Simulation summary

Cu6Br2FI3 (P31m) / GFN1-xTB (tight binding) / conventional cell volume (12 atoms) 304.4 Å³
sulfur trioxide (SO3) (P6322) / DFT (PBEsol) / conventional cell volume 60.01 Å³ / number of formula units Z 2
Cr3GeC (Pm-3m) / r2SCAN meta-GGA / cell volume (Z = 1) 62.75 Å³ / volume per atom 12.55 Å³
Nb5Ru4B (P21/m) / r2SCAN meta-GGA / cell volume V 1192 Å³ / number of atoms in the cell 80
Ni3Pt2CoSi6 (P4mm) / DFT (PBEsol) / unit cell volume (12 atoms) 148.8 Å³
B19 PtTi / r2SCAN-L / unit-cell volume (4 atoms) 62.51 Å³
Fe2OSe (R-3m) / DFT-LDA (remark: not the ground state) / unit cell volume (hexagonal axes) 144.6 Å³ / number of atoms in the cell 12
TiWSi2 (R-3m) / DFT-LDA / cell volume (hexagonal axes, Z = 3) 184.2 Å³
Pt5Pd3Nb (Imm2) / MACE-MPA-0 (machine-learned potential) / unit cell volume (18 atoms) 282.0 Å³
GaAuHf (P-6m2) / DFT (PBE) / unit-cell volume 109.7 Å³ / number of formula units Z 2
GaIn2Zn2Ge (P1) / HSE06 hybrid DFT (remark: doubtful: this method may have relaxed the cell to another structure than the given one) / volume of the unit cell (6 atoms) 122.6 Å³ / volume per atom 20.44 Å³
HfGeSiTe6 (P2) / DFT (PBE) / unit cell volume 442.4 Å³ / number of formula units Z 1